DFT-r2SCAN predicts that Al₄C₂SeS in I4̄ has a largest Pockels coefficient of 0.86 pm/V, a largest n3r of 13.7 pm/V and a largest n3r over the permittivity along the field of 1.39 pm/V.
r2SCAN and r2SCAN+rVV10 predicts that 3R-WS₂ in R3m has a largest Pockels coefficient of 1.12 pm/V, a largest n3r of 28.5 pm/V and a largest n3r over the permittivity along the field of 2.61 pm/V.
r2SCAN and r2SCAN+rVV10 predicts that defect chalcopyrite CdAl2Te4 in I-4 has a largest Pockels coefficient of 4.48 pm/V, a largest n3r of 86.0 pm/V and a largest n3r over the permittivity along the field of 8.95 pm/V.
DFT-r2SCAN gives CdZnSeS in R3m a largest Pockels coefficient of 4.47 pm/V, a largest n3r of 69.3 pm/V and a largest n3r over the permittivity along the field of 7.35 pm/V.
r2SCAN and r2SCAN+rVV10 gives Cu₂MgSiTe₄ in I4̄2m a largest Pockels coefficient of 5.81 pm/V, a largest n3r of 163 pm/V and a largest n3r over the permittivity along the field of 15.3 pm/V.
DFT-r2SCAN predicts that Ag₂AlSbS₄ in P1 has a largest Pockels coefficient of 14.8 pm/V, a largest n3r of 336 pm/V and a largest n3r over the permittivity along the field of 18.8 pm/V.
DFT-r2SCAN gives Sr₂MgSnO₅ in Cmc2₁ a largest Pockels coefficient of 2.41 pm/V, a largest n3r of 15.1 pm/V and a largest n3r over the permittivity along the field of 1.25 pm/V.
DFT-r2SCAN gives Ag₂HgSiS₄ in I4̄2m a largest Pockels coefficient of 6.20 pm/V, a largest n3r of 113 pm/V and a largest n3r over the permittivity along the field of 11.1 pm/V.
DFT-r2SCAN predicts that Ca₂BiSbO₆ in R3 has a largest Pockels coefficient of 6.53 pm/V, a largest n3r of 61.0 pm/V and a largest n3r over the permittivity along the field of 2.93 pm/V.
r2SCAN and r2SCAN+rVV10 gives HgZn2Te3 in Cc a largest Pockels coefficient of 9.30 pm/V, a largest n3r of 264 pm/V and a largest n3r over the permittivity along the field of 19.4 pm/V.
r2SCAN and r2SCAN+rVV10 predicts that HgAsP in R3m has a largest Pockels coefficient of 2.13 pm/V, a largest n3r of 99.4 pm/V and a largest n3r over the permittivity along the field of 7.39 pm/V.
DFT-r2SCAN predicts that quartz-type BPO₄ in P3₁21 has a largest Pockels coefficient of 0.47 pm/V, a largest n3r of 2.07 pm/V and a largest n3r over the permittivity along the field of 0.38 pm/V.